First-principles data

Sn4Sb3 (#166) was studied in rev-vdW-DF2, where its unit-cell volume (hexagonal axes, 21 atoms) equals 626.4 Å³ and its volume per atom equals 29.83 Å³.
Ga7AgEu2 (#115) was studied in r²SCAN, where its unit-cell volume (10 atoms) equals 201.7 Å³ and its volume per atom equals 20.17 Å³.
Within PBE, TaGaYb2O6 (#14) is found to have a unit-cell volume of 237.8 Å³ and a number of formula units Z of 2.
Au2Pb (Fm-3m) was studied in BLYP, where its unit-cell volume equals 343.6 Å³, its number of formula units Z equals 4 and its volume per atom equals 28.64 Å³.